DFT results

Al₈La₃Pd₃ (space group Immm)
functional: DFT (r2SCAN)
spectral width of the hyperbolic regime: 0.00 eV
average interband dielectric loss factor ε″ over the 800–2500 nm band: 38

AgCu₃Mg₄ (space group P4/mmm)
functional: DFT (r2SCAN)
volume per atom: 15.9 A^3/atom

Cu₃Sr₂ (space group Cmcm)
functional: DFT (r2SCAN)
volume per atom: 24.6 A^3/atom

Eu₂I₂S (space group R3̄m)
functional: r²SCAN+rVV10
Eu atomic magnetic moment μ(Eu): 6.84 μ_B
S atomic magnetic moment μ(S): -0.07 μ_B
I atomic magnetic moment μ(I): -0.04 μ_B

H₄O₆Rb₂Te (space group C2/c)
functional: r²SCAN+rVV10
heat of formation: -1.38 eV atom⁻¹

AlCNSi (space group Pca2₁)
functional: hybrid DFT (HSE06)
computed energy gap: 4.30 eV

PdS2O7 (space group P21/c)
functional: DFT (r2SCAN)
elastic stiffness constant C46: 11.4 GPa

In₂Se₃ (space group C2/m)
functional: r²SCAN+rVV10
hull distance: 85 meV atom⁻¹
cohesive energy of the solid: 3.27 eV atom⁻¹
calculated density: 5.43 g/cc
experiment: In2Se3 (hexagonal): density = 5.8 g/cm³ (298 K); In2Se3 (phase not stated): cohesive energy = 3.05 eV per atom (heats of formation)

Ag₂In₂Se₆Si (space group Cc), free carriers (electrons)
functional: r²SCAN with spin–orbit coupling
highest power factor normalised by the relaxation time at room temperature: 1.6 ×10¹⁰ W/(m K² s)
highest power factor normalised by the relaxation time at 600 K: 4.3 ×10¹⁰ W/(m K² s)
highest power factor normalised by the relaxation time at 900 K: 7.6 ×10¹⁰ W/(m K² s)

F₁₂HgLi₂Sn₂(100) surface (space group Cmm2)
functional: r²SCAN+rVV10
specific surface energy: 0.35 J m-2

amorphous Ba2In2O5 on 4H-SiC
functional: r²SCAN with hybrid band edges
remark: a learned potential made the glass; this method failed a lab check: barrier for electrons
electron injection barrier: -1.21 eV

Ag₂F₆Fe (space group C2/m)
functional: r²SCAN+U
remark: has imaginary modes
min. phonon freq. (imag. as negative): -57 cm-1